Calculated properties

[DFT-r2SCAN] tetragonal OsCsO₄ [I4₁/a, no. 88]: cell volume V = 513.8 Å³, number of formula units Z = 4